| crystal | symmetry | functional | unit cell volume [Å³] | number of formula units Z |
|---|---|---|---|---|
| BaMn2Al2 | I4/mmm | r2SCAN meta-GGA | 241.6 | 2 |